DFT results

compound & symmetry & functional & result \\
\hline
Au$_{2}$Nb & P6/mmm, hexagonal & LDA & unit cell volume (Z = 1) 49.87 Å³ \\
Ag$_{2}$Br$_{8}$PdTl & P2/m, monoclinic & r²SCAN+rVV10 & unit cell volume 329.4 Å³; number of atoms in the cell 12 \\
Ag$_{5}$Al$_{5}$Cu$_{2}$ & P3m1, trigonal & rev-vdW-DF2 & unit cell volume 190.4 Å³; number of formula units Z 1 \\
S$_{4}$SnTe & P2/m, monoclinic & r²SCAN+rVV10 & unit cell volume (Z = 1) 143.7 Å³ \\
ordered Cu$_{2}$HgSi$_{0.5}$Ge$_{0.5}$S$_{4}$ & Amm2, orthorhombic & r²SCAN & unit cell volume (32 atoms) 625.8 Å³ \\
Ge$_{4}$Si$_{3}$Ta & P$\bar{4}$3m, cubic & r²SCAN+rVV10 & unit cell volume 180.6 Å³; number of formula units Z 1 \\
ordered Y$_{3}$Sc$_{0.5}$Ga$_{0.5}$N$_{4}$ & C2/m, monoclinic & GGA-PBE & unit cell volume (32 atoms) 440.6 Å³ \\
SnGe2Si5 & Pm & r²SCAN & unit cell volume 179.1 Å³; number of atoms in the cell 8 \\
Dy$_{2}$O$_{5}$V & Pnma, orthorhombic & r²SCAN+U & unit cell volume (Z = 4) 421.8 Å³ \\
HgSe$_{3}$Zn$_{2}$ & Cc, monoclinic & r²SCAN+D4 & unit cell volume 587.3 Å³; number of formula units Z 4 \\
Fe$_{6}$GaHo$_{3}$Ni$_{2}$ & P6$_{3}$/mmc, hexagonal & GGA-PBE & unit cell volume 363.6 Å³; number of atoms in the cell 24 \\
GeSe$_{4}$Sr$_{2}$ & P2$_{1}$/m, monoclinic & GGA-PBEsol & unit cell volume (Z = 2) 385.6 Å³ \\